Task: estimate the r²SCAN result for Li2Tl3NpS6 (space group C2/m, no. 12).
Answer: formation energy per atom -0.90 eV atom⁻¹